First-principles data

formula	space group	functional	result
AcNpN<sub>2</sub>I	P2<sub>1</sub>/m, #11	r²SCAN+rVV10 shifted to the HSE06 gap	n<sub>∞</sub> 2.48; high-frequency dielectric constant 6.14; refractive index at 589 nm 2.93; long-wavelength birefringence 0.298; birefringence (λ = 589 nm) 0.746; direct optical absorption onset E<sub>onset</sub> at 1 μm⁻¹ 2.29 eV
Mn<sub>2</sub>Ga<sub>4</sub>O<sub>9</sub>	C2/c, #15	r²SCAN+U	electron effective mass m* 14.00 mₑ
SrPd<sub>4</sub>Ag	F-43m, #216	r²SCAN	V<sub>zz</sub> at the Sr nucleus 0.00 ×10²¹ V/m²; V<sub>zz</sub> at the Pd nucleus -5.05 ×10²¹ V/m²; η of the EFG at Pd 0.00; magnitude of the Pd quadrupole coupling constant 80.6 MHz; highest zero-field quadrupole resonance frequency of the Pd nuclei 24.2 MHz; V<sub>zz</sub> at the Ag nucleus 0.00 ×10²¹ V/m²
Al<sub>2</sub>GeTe<sub>4</sub>	I-4, #82	r²SCAN+rVV10	dE_g/dP -97.9 meV/GPa; computed bandgap volume deformation potential α<sub>V</sub> 2.81 eV; computed a<sub>V</sub> (lowest direct gap) 1.70 eV; bulk modulus B 28.7 GPa